Simulation summary

| compound | space group | system | functional | remark | result |
|---|---|---|---|---|---|
| La3ScGa2 | Ibam | - | r²SCAN | - | plasma frequency 2.18 eV; rms Fermi velocity 2.96 ×10⁵ m/s; resistivity times mean free path 33.7 ×10⁻¹⁶ Ω m²; lowest plasma frequency 1.93 eV; highest plasma frequency 2.45 eV; resistivity times mean free path along best axis 27.8 ×10⁻¹⁶ Ω m² |
| TbMn2 | Cmcm | - | r²SCAN | metallic, and in good metals electrons carry most of the heat | bulk over shear modulus 1.34; longitudinal sound speed 3.76 km/s; transverse sound speed 2.30 km/s; mean sound speed 2.54 km/s; Debye temperature 280 K; minimum lattice thermal conductivity 0.64 W/(m K) |
| LaY2Ag2Al7 | R-3m | - | r²SCAN | - | nearest neighbours (Ag–Al) 2.72 Å; nearest neighbours (Al–Al) 2.73 Å; nearest neighbours (Y–Al) 3.19 Å; nearest neighbours (La–Ag) 3.23 Å |
| Y3AlSb4 | Pmn2_1 | - | the learned potential PET-MAD, at its own relaxed structure and not DFT's | - | volume in a learned potential, at its own relaxed structure 29.92 Å³ per atom; formation energy in a learned potential, at its own relaxed structures -1.091 eV per atom; energy above rivals in a learned potential, at its own relaxed structures 28 meV per atom |
| Sc2PtGa3 | P3m1 | - | GGA-PBEsol | - | volume 17.4 Å³ per atom |
| In2Ga4PBi5 | P3m1 | - | GGA-PBEsol | - | elastic constant C44 16.40 GPa; Poisson's ratio (Hill average) 0.307; longitudinal speed of sound in a polycrystal 3.143 km/s; transverse speed of sound in a polycrystal 1.660 km/s; elastic Debye temperature 174.9 K |
| Ta2NbVN4 | Pmm2 | O dopant on a N site (next to 1 Nb, 3 Ta and 2 V), 1 in every 16 substituted | HISS | - | density of states within about 0.4 eV of the Fermi level 0.096 states/eV per atom |
| GaAs0.6875P0.1875Sb0.125/Ge heterojunction (substrate: Ge(110)) | - | - | HSE06 with spin–orbit coupling | this method failed a lab check: barrier for electrons | electron barrier from the first layer into the second -0.0759 eV |
| Pd7ZnAs2 | I4/mmm | - | r²SCAN | - | mean Bader basin volume (Pd) 16.8 Å³; mean Bader basin volume (Zn) 11.7 Å³; mean Bader basin volume (As) 14.6 Å³ |
| SrMg8Zn4 | I4/mmm | - | r²SCAN | - | states at the Fermi level per eV per atom of its element (Sr 4d) 1.01; states at the Fermi level per eV per atom of its element (Zn 3d) 0.005 |
| Sc2IrPt | P4/mmm | - | r²SCAN | - | energy of formation -1.21 eV per atom |
| CaAl2Ge2 | P-3m1 | - | GGA-PBEsol | - | density of states within about 0.2 eV of the Fermi level 0.122 states/eV per atom |
| Cu2CdGeTeSe3 | Cm | (20-1) slab, Te termination above 2 Cu, from the bulk band edges | r2SCAN+rVV10 | - | surface ionization energy 5.40 eV |
| Nb3VSn2C2 | P3m1 | (0001) slab, Nb termination above C and V | r²SCAN | - | work function 4.80 eV |
| ScCr4Al8 | I4/mmm | - | r²SCAN | - | computed band gap 0.00 eV |
| Zr3AsP2 | P6_3/mmc | - | r²SCAN | - | resistivity times mean free path along worst axis 18.3 ×10⁻¹⁶ Ω m² |
| Zn3BeTe4 | I-42m | Zn on the Te site | r2SCAN+rVV10 with HSE06 band edges | - | unpaired electrons (charge +2) 0.00; unpaired electrons (charge +1) 1; unpaired electrons (charge 0) 0.00; unpaired electrons (charge -1) 1; unpaired electrons (charge -2) 0.00 |
| Rb3KCu2As2 | Pm | keeping the Rb3KCu2P2 lattice | r²SCAN | - | hole mass (harmonic mean over directions) 2.014 m_e |
| amorphous Ge24Te14.4S61.6 (at.%) | - | - | a learned potential | - | density 2.987 g/cm³; number density 32.350 atoms/nm³; mean coordination 2.500 |
| In2BSbAs2 | Imm2 | - | DFT-LDA | - | density of states within about 0.2 eV of the Fermi level 0.139 states/eV per atom |
| gamma′-tetracobalt nitride | - | at p = 12 GPa | r²SCAN | - | net moment 1.33 μB per atom |
| CuAuZn4 | C2/m | - | r²SCAN | - | absorption of a small sphere in water (400 to 700 nm) 17 μm²/μm³; absorption of a small sphere in water (700 to 1350 nm) 1.7 μm²/μm³ |
| Ni2NbBO6 | Pnma | - | r2SCAN+U shifted to the HSE06 gap | - | onset of direct absorption at 1 per μm 4.43 eV; computed onset above band gap 0.02 eV; onset of direct absorption at 10 per μm 4.63 eV; direct absorption at 589 nm 0.00 per μm; efficiency of an ideal solar cell 0.5 μm thick by direct absorption 0.0 % |
| indium gallium zinc oxide (ZnInGaO4) | R3m | (10-17) slab | r²SCAN | may be polar | surface energy 1.57 J/m² |